Simulation summary

formula & space group & system & functional & adsorption energy of OH in the RPA [eV] & adsorption energy of O in the RPA [eV] & adsorption energy of O less that of OH in the RPA [eV] \\
\hline
AgPd5P & P4/mmm & (001)-oriented surface & RPA, on RPBE's structures & 0.42 & 1.46 & 1.04 \\